Simulation summary

Crystal, Symmetry, Method, min. wavelength for anomalous dispersion (negative β_2) in a waveguide [nm]
CaSrSi, Pnma, "MPB, on r²SCAN with the gap of HSE06", 1615